compound & space group & method & result \\
\hline
Na2Sb2SeS3 & Pm & GGA-PBEsol & unit cell volume (8 atoms) 184.8 Å³; volume per atom 23.10 Å³ \\
In6Rh5 & #71 & r²SCAN & volume of the unit cell 387.5 Å³; number of formula units Z 2 \\
Ba2Cu2S3 & C2/m & HSE & unit-cell volume (Z = 2) 320.0 Å³ \\
calcium chloride (CaCl2) & #137 & r²SCAN+rVV10 & unit cell volume (Z = 2) 148.2 Å³ \\
Ir3Os2V7Ta4 & #1 & r²SCAN & volume of the unit cell (16 atoms) 236.3 Å³ \\
PbSn7Pd7 & #6 & PET-MAD-S 1.6 (machine-learned potential) & unit cell volume (Z = 1) 307.2 Å³ \\
PbCuInS3 & #40 & r²SCAN & volume of the unit cell (Z = 4) 503.9 Å³; volume per atom 21.00 Å³ \\
Mo2NbW & #225 & PET-OMat-S (machine-learned potential) & unit-cell volume 262.5 Å³; number of atoms in the cell 16; volume per atom 16.41 Å³ \\
LaBa2N2Br & #164 & r²SCAN+rVV10 & volume of the unit cell (Z = 1) 147.3 Å³ \\
ZnCu4Pt5 & #123 & r²SCAN & unit cell volume 136.0 Å³; number of atoms in the cell 10; volume per atom 13.60 Å³ \\
In2TeS & #11 & GGA-PBEsol & cell volume 442.5 Å³; number of formula units Z 4; volume per atom 27.66 Å³ \\
NiCoThLa10Sb11 & #1 & r²SCAN & volume of the unit cell (Z = 1) 779.5 Å³ \\
calcium metagermanate perovskite & #62 & r²SCANh & unit-cell volume 205.0 Å³; number of formula units Z 4 \\
SnPb2SiAs4 & #82 & PET-MAD-S 1.6 (machine-learned potential) & cell volume 447.9 Å³; number of formula units Z 2; volume per atom 27.99 Å³ \\
tungsten (W) & - & GGA-PBEsol & unit cell volume (2 atoms) 31.35 Å³ \\
Heusler SnAg2Li & - & GGA-PBE & cell volume 298.5 Å³; number of formula units Z 4 \\
In4N3Cl3 & #8 & PET-MAD-S 1.6+D3(BJ) (machine-learned potential) & cell volume V (Z = 2) 408.4 Å³ \\
GaInO3 & #161 & GGA-PBEsol & unit cell volume (hexagonal axes, Z = 6) 330.8 Å³ \\
Nb3Au & Pm-3n & r²SCAN+SOC & cell volume V 141.6 Å³; number of formula units Z 2 \\
ordered Ta0.5Nb0.5Mo & #47 & HSE & unit cell volume 66.01 Å³; number of atoms in the cell 4; volume per atom 16.50 Å³ \\
CoSi & P21/c & GGA-PBEsol & unit-cell volume (8 atoms) 84.52 Å³ \\
Ga3In3P2As4 & #6 & optPBE-vdW & unit cell volume 311.0 Å³; number of atoms in the cell 12 \\
Al4Sr & #139 & GGA-PBE & volume of the conventional unit cell (Z = 2) 224.2 Å³ \\
Pb2ZrTiO6 & I4/m & r²SCAN & unit cell volume 262.8 Å³; number of atoms in the cell 20 \\
alpha-quartz silica & - & non-SCC DFTB (tight binding) & cell volume (Z = 3) 110.7 Å³ \\
Li2Zn3GeP4 & I-42m & r²SCAN & cell volume V 347.0 Å³; number of formula units Z 2 \\
Pt5ZrP & #123 & r²SCAN & unit cell volume 111.4 Å³; number of formula units Z 1 \\
ordered Sn0.2Ge0.8S0.2Se0.8 & #160 & rev-vdW-DF2 & volume of the conventional unit cell (hexagonal axes, 30 atoms) 703.2 Å³; volume per atom 23.44 Å³ \\
Fe2Sr3GeO9 & #164 & r²SCAN+U & conventional cell volume (15 atoms) 170.1 Å³; volume per atom 11.34 Å³ \\
CoScGe & #189 & GGA-PBEsol & cell volume 132.5 Å³; number of atoms in the cell 9; volume per atom 14.72 Å³ \\
ordered Ga0.2Al0.8As0.8Sb0.2 & #119 & GFN1-xTB (tight binding) & unit-cell volume 457.2 Å³; number of atoms in the cell 20; volume per atom 22.86 Å³ \\
Sc4AuC3 & P63/mmc & r²SCAN & unit cell volume 237.9 Å³; number of atoms in the cell 16; volume per atom 14.87 Å³ \\